Boltzmann equation in r2SCAN+rVV10 gives ordered Mg<sub>0.75</sub>Zn<sub>0.25</sub>Se (space group P-43m) a Wigner coherence term as a fraction of the total lattice thermal conductivity at 300 K (r2SCAN, Boltzmann transport) of 1.02 %, a ratio of largest to smallest principal lattice thermal conductivity at 300 K from the phonon Boltzmann equation at the r²SCAN level of 1.00, a minimum over directions of the lattice thermal conductivity κ<sub>l</sub> at 300 K from r2SCAN Boltzmann transport of 15.57 W/(m K), an average phonon linewidth-to-frequency ratio at 300 K from the Boltzmann transport equation with r2SCAN of 0.72 % and a mean κ<sub>lat</sub> at T = 300 K obtained by solving the phonon Boltzmann equation with r2SCAN force constants of 15.57 W/(m K). Boltzmann equation in r2SCAN gives Cd<sub>6</sub>PtO<sub>8</sub> (space group Fm-3m) a Wigner coherence term as a fraction of the total lattice thermal conductivity at 300 K (r2SCAN, Boltzmann transport) of 7.03 %, a ratio of largest to smallest principal lattice thermal conductivity at 300 K from the phonon Boltzmann equation at the r²SCAN level of 1.00, a lattice thermal conductivity along the least conductive direction at 300 K (r2SCAN) of 5.25 W/(m K), an average phonon linewidth-to-frequency ratio at 300 K from the Boltzmann transport equation with r2SCAN of 3.88 % and a mean κ<sub>lat</sub> at T = 300 K obtained by solving the phonon Boltzmann equation with r2SCAN force constants of 5.25 W/(m K). Boltzmann equation in r2SCAN predicts that Ba<sub>5</sub>Nb<sub>4</sub>O<sub>15</sub> (space group P-3m1) has a Wigner coherence term as a fraction of the total lattice thermal conductivity at 300 K (r2SCAN, Boltzmann transport) of 19.65 %, a ratio of the largest to the smallest principal lattice thermal conductivity at 300 K calculated with r2SCAN of 1.44, a lattice thermal conductivity along the least conductive direction at 300 K (r2SCAN) of 2.04 W/(m K), a mean relative phonon linewidth at 300 K (r2SCAN) of 2.8 % and a mean κ<sub>lat</sub> at T = 300 K obtained by solving the phonon Boltzmann equation with r2SCAN force constants of 2.63 W/(m K). Boltzmann equation in r2SCAN predicts that ilmenite-type magnesium metatitanate has a Wigner coherence term as a fraction of the total lattice thermal conductivity at 300 K (r2SCAN, Boltzmann transport) of 4.59 %, a ratio of largest to smallest principal lattice thermal conductivity at 300 K from the phonon Boltzmann equation at the r²SCAN level of 1.07, a minimum over directions of the lattice thermal conductivity κ<sub>l</sub> at 300 K from r2SCAN Boltzmann transport of 11.47 W/(m K), an average phonon linewidth-to-frequency ratio at 300 K from the Boltzmann transport equation with r2SCAN of 1.76 % and an isotropic average of the lattice thermal conductivity at 300 K at the r2SCAN level of 12.02 W/(m K). Measurements on it find a thermal conductivity of 7.53 W/(m K) (commercial dielectric ceramic grade).